{"formula": "rhombohedral Pb2SeTe", "sg": "#166", "xc": "r2SCAN", "volume of the unit cell (hexagonal axes) [Å³]": 384.9, "number of formula units Z": 3}
{"formula": "tetragonal Ti4IrCu", "sg": "#123", "xc": "r2SCAN", "volume of the unit cell (Z = 1) [Å³]": 92.05}
{"formula": "Al5P2As2Sb", "sg": "Cm", "xc": "PBEsol", "volume of the unit cell (20 atoms) [Å³]": 458.7}
{"formula": "monoclinic VPtGe", "sg": "#11", "xc": "r2SCAN", "volume of the unit cell [Å³]": 88.68, "number of formula units Z": 2}